First-principles data

When BaCoSeSO8 (space group Cm) (spins parallel) is calculated with DFT (PBEsol), the cell volume per atom is 14 Å³/atom.

We ran DFT (PBEsol) on chalcopyrite CuBS2 (under biaxial strain of +1.6% in the (100) plane, other dimensions fixed) and found that its hole effective mass (harmonic mean over directions) is 0.626 m_e, its strain energy is 5.702 meV/atom and its mean biaxial stress (tension positive) is 4.219 GPa.

When RbAuTe (space group Pmma) is calculated with HSE06 + spin-orbit coupling, the thermoelectric power of the undoped crystal parallel to the a axis at 900 K is -218 uV/K, the thermoelectric power of the undoped crystal parallel to the b axis at 900 K is -79 uV/K and the S_c (undoped, 900 K) is -359 uV/K.

When lead(II) oxide (PbO) (space group Cmcm) is calculated with r2SCAN+rVV10 (remark: has imaginary modes; without LO-TO splitting), the highest phonon wavenumber at q = 0 (without LO–TO splitting) is 445 cm-1.

We ran r2SCAN+U on MnPdTeO6 (space group P-31c) and found that its formation energy relative to the convex hull is 0.0 meV/atom, its density is 6.09 g/cm³ and its formation energy E_f calculated with spin–orbit coupling (SOC) is -1.229 eV atom⁻¹.

We ran HSE06 hybrid DFT on SrAu2Ga2 (space group P4/nmm) (1 GPa) and found that its density of states within about 0.2 eV of the Fermi energy is 0.372 states/eV per atom.

We ran r2SCAN meta-GGA on YFe6In6 (space group Immm) and found that its DOS at the Fermi level is 0.59 per eV per atom.

We ran r2SCAN and r2SCAN+rVV10 on Cu2Al2Te3S (space group C2) and found that its refractive index for light polarized along the b axis is 2.837, its RI for light linearly polarised in the direction θ = 72° (from z), φ = 0° (from x) is 2.842 and its RI for light linearly polarised in the direction θ = 18° (from z), φ = 180° (from x) is 2.851.

We ran r2SCAN+rVV10 shifted to the HSE06 gap on C12H8Eu2N4O14 (space group C2/c) and found that its index of refraction for a-polarized light (589 nm) is 1.64, its RI at 589 nm (along b) is 1.78 and its index of refraction at 589 nm for light polarized perpendicular to the ab-plane is 1.88.

We ran r2SCAN+U on SrVO3 (space group P-1) (at 600 K) and found that its lattice contribution to the thermal conductivity along a within one grain of size 100 nm is 1.9 W/mK, its κ_L ∥ b (within one 100 nm grain) is 1.2 W/mK and its c-axis lattice thermal conductivity of a single 100 nm grain is 1.2 W/mK.

When C26H24Cl2N8NiO10S2 (space group P-1) is calculated with r2SCAN+rVV10 shifted to the HSE06 gap, the absorption threshold for vertical transitions at α = 1 μm⁻¹ is 3.93 eV, the theoretical E_onset − E_g is 0.43 eV, the absorption threshold for vertical transitions at α = 10 μm⁻¹ is 4.04 eV, the α at 589 nm (direct transitions only) is 0.00 per μm and the theoretical maximum power conversion efficiency of a 0.5 μm thick solar cell from direct absorption is 0.1 %.

We ran DFT (PBEsol) on a (110) film of ErZn (thickness ~7 Å, Lu replacing the outermost Er atoms) (remark: doubtful) and found that its density of states within about 0.2 eV of the Fermi energy is 1.646 states/eV per atom and its electron spin polarization in an energy window around E_F is -37.89 %.

When PrTl3 (space group Pm-3m) is calculated with r2SCAN meta-GGA, the principal component of the electric field gradient at the praseodymium site is 0.00 ×10²¹ V/m², the principal component of the electric field gradient at the thallium site is 28.7 ×10²¹ V/m² and the asymmetry parameter of the electric field gradient at Tl is 0.00.

We ran r2SCAN meta-GGA on NbNi2Ir (space group P4/mmm) and found that its Nb 4d partial density of states at the Fermi level per eV per Nb atom is 0.58, its Ni 3d partial density of states at the Fermi level per eV per Ni atom is 0.25 and its Ir 5d partial density of states at the Fermi level per eV per Ir atom is 0.12.

Experiment gives PbZrO3 (Pbam) a refractive index of 2.18 (at 589 nm, middle principal value) and a refractive index of 2.16 (at 589 nm, least principal value). When lead zirconate (PbZrO3) (space group Pnma) is calculated with r2SCAN shifted to the HSE06 gap, the index of refraction for a-polarized light (589 nm) is 2.45, the RI at 589 nm (along b) is 2.47 and the refractive index n_c at 589 nm is 2.47.

We ran r2SCAN meta-GGA on FeSeO (space group P21/c) (-1.2% biaxial strain in the (100) plane) and found that its strain energy is 4.544 meV/atom and its mean biaxial stress (tension positive) is -5.017 GPa.